Simulation summary

1. Ta5Mo4Mn (P4/mmm): r2SCAN intrinsic resistivity at 300 K 5.5 micro-ohm cm
2. Ta4V3 (P6/mmm): r2SCAN intrinsic resistivity at 300 K 62.4 micro-ohm cm
3. Gd2BiO2 (I4/mmm): PBEsol intrinsic resistivity at 300 K 54.0 micro-ohm cm
4. Bi4InSe7 (P-3m1): PBEsol+SOC intrinsic resistivity at 300 K 820.0 micro-ohm cm
5. LaMg2Ag4 (I4/mmm), on the lattice of SrMg2Ag4: r2SCAN intrinsic resistivity at 300 K 21.1 micro-ohm cm
6. La2RhNi2 (Immm): PBEsol intrinsic resistivity at 300 K 75.1 micro-ohm cm
7. CsK8Br (R3m): r2SCAN (remark: relaxed again to a volume 9% larger than its try's) intrinsic resistivity at 300 K 7.4 micro-ohm cm
8. CaRu2SiP (I4mm), on the lattice of SrRu2SiP: PBEsol intrinsic resistivity at 300 K 25.5 micro-ohm cm